| Crystal | Symmetry | Theory | Relative change in magnetic moment per unit volumetric strain, (dM/M)/(dV/V) | Bulk modulus [GPa] |
|---|---|---|---|---|
| Mn2Rh2O7 | Fd-3m | r2SCAN+U | 0.71 | 166 |